Simulation summary

| compound | space group | theory | result |
|---|---|---|---|
| Rh5WV2 | Pbam | r2SCAN | E_hull 52 meV atom⁻¹; cohesive energy (E_coh) 5.89 eV atom⁻¹; DOS at the Fermi level 0.66 per eV per atom; bare electronic specific heat coefficient γ 12.32 mJ/(mol K²); density 12.06 g/cm³; E_form (SOC) -0.317 eV atom⁻¹ |
| In6Cu6Zr | Immm | r2SCAN | E_hull 7 meV atom⁻¹; cohesive energy (E_coh) 3.47 eV atom⁻¹; DOS at the Fermi level 0.24 per eV per atom; bare electronic specific heat coefficient γ 7.4 mJ/(mol K²); density 8.75 g/cm³ |
| Sn3Ni2 | R-3c | r2SCAN | E_hull 54 meV atom⁻¹; cohesive energy (E_coh) 3.93 eV atom⁻¹; DOS at the Fermi level 0.52 per eV per atom; bare electronic specific heat coefficient γ 6.15 mJ/(mol K²); density 8.05 g/cm³; E_form (SOC) -0.111 eV atom⁻¹ |
| Au3Sb2 | P-3m1 | r2SCAN | E_hull 79 meV atom⁻¹; cohesive energy (E_coh) 3.03 eV atom⁻¹; DOS at the Fermi level 0.47 per eV per atom; bare electronic specific heat coefficient γ 5.60 mJ/(mol K²); density 12.19 g/cm³; E_form (SOC) 0.052 eV atom⁻¹ |
| Al4MgLa5 | P4/mmm | r2SCAN | E_hull 70 meV atom⁻¹; cohesive energy (E_coh) 3.90 eV atom⁻¹; DOS at the Fermi level 0.59 per eV per atom; bare electronic specific heat coefficient γ 13.8 mJ/(mol K²); density 4.81 g/cm³ |
| CaSn2Te4 | Cmcm | r2SCAN+rVV10 | E_hull 84 meV atom⁻¹; cohesive energy (E_coh) 3.37 eV atom⁻¹; DOS at the Fermi level 0.06 per eV per atom; bare electronic specific heat coefficient γ 1.05 mJ/(mol K²); density 5.82 g/cm³; E_form (SOC) -0.627 eV atom⁻¹ |
| In2IrMgBa | P4/mmm | r2SCAN | E_hull 93 meV atom⁻¹; cohesive energy (E_coh) 3.59 eV atom⁻¹; DOS at the Fermi level 0.45 per eV per atom; bare electronic specific heat coefficient γ 5.30 mJ/(mol K²); density 7.04 g/cm³; E_form (SOC) -0.457 eV atom⁻¹ |
| Na2ZnSi | Cmcm | r2SCAN | E_hull 0.0 meV atom⁻¹; cohesive energy (E_coh) 2.17 eV atom⁻¹; DOS at the Fermi level 0.06 per eV per atom; bare electronic specific heat coefficient γ 0.52 mJ/(mol K²); density 2.56 g/cm³ |
| RhTiHf | P4/nmm | r2SCAN | E_hull 22 meV atom⁻¹; cohesive energy (E_coh) 6.13 eV atom⁻¹; DOS at the Fermi level 0.54 per eV per atom; bare electronic specific heat coefficient γ 3.81 mJ/(mol K²); density 10.78 g/cm³; E_form (SOC) -0.634 eV atom⁻¹ |
| Sn2Co2Sc | Pmmn | r2SCAN | E_hull 65 meV atom⁻¹; cohesive energy (E_coh) 4.23 eV atom⁻¹; DOS at the Fermi level 0.54 per eV per atom; bare electronic specific heat coefficient γ 6.35 mJ/(mol K²); density 7.55 g/cm³; E_form (SOC) -0.225 eV atom⁻¹ |
| Pt2O2F3 | C2/c | r2SCAN | E_hull 27 meV atom⁻¹; cohesive energy (E_coh) 3.83 eV atom⁻¹; DOS at the Fermi level 0.20 per eV per atom; bare electronic specific heat coefficient γ 3.36 mJ/(mol K²); density 9.66 g/cm³; E_form (SOC) -1.040 eV atom⁻¹ |
| Ga3Sc2 | Cmcm | r2SCAN | E_hull 29 meV atom⁻¹; cohesive energy (E_coh) 3.95 eV atom⁻¹; DOS at the Fermi level 0.45 per eV per atom; bare electronic specific heat coefficient γ 5.30 mJ/(mol K²); density 5.43 g/cm³ |